DFT results

Calculations on PbTiS3 (Pm-3m) with r2SCAN yield a unit cell volume (Z = 1) of 107.8 Å³.

With r2SCAN, we obtain for CuBe35Se36 (Cm) a unit cell volume of 2628 Å³ and a number of formula units Z of 2.

With PBEsol, we obtain for Mg2Si (Fm-3m) a unit cell volume (Z = 4) of 253.0 Å³.

With r2SCAN+U, we obtain for CoCr₃(PO₄)₆ (#1) a unit cell volume of 417.5 Å³ and a number of formula units Z of 1.

With PBEsol, we obtain for In2Ga3ScN6 (P3m1) a unit cell volume of 158.5 Å³ and a number of atoms in the cell of 12.

Calculations on orthorhombic CaCl₂ (#58) with LAK yield a unit cell volume (6 atoms) of 165.6 Å³.

Calculations on TaMo₂C₃ (#189) with r2SCAN yield a unit cell volume of 64.26 Å³ and a number of formula units Z of 1.

With r2SCAN, we obtain for BaLaRuIn₂ (#123) a unit cell volume of 151.2 Å³ and a number of atoms in the cell of 5.

With r2SCAN+U, we obtain for La₂NiInO₆ (#31) a unit cell volume of 1023 Å³, a number of formula units Z of 8 and a volume per atom of 12.79 Å³.

Calculations on Mg₂Zn₃CdSe₄Te₂ (#1) with MACE-MPA-0+D3(BJ) (machine-learned potential) yield a unit cell volume (Z = 1) of 320.5 Å³.

Calculations on GeTi₃O₈ (#5) with MACE-MPA-0 (machine-learned potential) yield a unit cell volume (Z = 2) of 510.5 Å³.

Calculations on AgCuS (#63) with PBEsol yield a unit cell volume of 211.4 Å³ and a number of atoms in the cell of 12.